First-principles data

With r²SCAN, we obtain for Mg2Ir5GeB2 [P4/mbm] a M_tot per f.u. of 0.00 μB.

Calculations on SnCoSc [Cm] with r²SCAN yield a total magnetic moment of 0.00 μB/formula unit.

With r²SCAN, we obtain for VMnPd2 [P4/mmm] a M_tot per f.u. of 1.69 μB.

Calculations on RbSO2F [Cm] with r²SCAN yield a total magnetic moment of 0.00 μB/formula unit.